Computed values

Crystal	Space group	Case	Theory	Remark	Result
amorphous Se-Si-Sb (11 at.% Si and 8 at.% Sb, balance Se)	-	-	r²SCAN+D3	a learned potential made the glass; the network and its density may be an artifact of the potential	energy of formation -0.120 eV per atom
Ag₂BaMgO₈V₂	No. 147	point defect F_O, 2d site at (1/3, 2/3, 0.98)	HSE06	-	transition level ε(+/0) measured from the VBM 2.46 eV; transition level ε(+/0) measured down from the CBM 1.97 eV
MoO₆W	No. 2	-	r²SCAN+U	-	theoretical E_g (direct) 2.07 eV
BaF₁₂Ir₂	No. 2	-	r²SCAN+rVV10	-	rate of change of the band gap with pressure -6.0 meV/GPa; theoretical band-gap deformation potential dE_g/d ln V 0.17 eV; theoretical hydrostatic deformation potential of the lowest direct gap (dE/d ln V) 0.14 eV; d ln M/d ln V 0.06; bulk modulus B 28.1 GPa